Simulation summary

Eu2MoO4(AsO4) [I-4] by DFT-r2SCAN => formation energy -2.60 eV/atom
Sr$_{3}$GeO$_{5}$ [P4/ncc, tetragonal], Ge self-interstitial by DFT-HSE06 => transition level above valence band (+4/+2) 1.49 eV, transition level below conduction band (+4/+2) 3.14 eV, transition level above valence band (+2/0) 2.82 eV, transition level below conduction band (+2/0) 1.81 eV, transition level above valence band (0/-1) 3.99 eV, transition level below conduction band (0/-1) 0.63 eV
K$_{2}$NaMoF$_{6}$ [Fm-3m, cubic] by r²SCAN+U => formation energy -3.01 eV/atom
YSc$_{2}$ZrSb$_{2}$ [I4mm, tetragonal], substitutional Nb impurity at the Zr site, on 1 of 5 sublattice sites by DFT-r2SCAN => density of states within about 0.4 eV of the Fermi level 0.924 states/eV per atom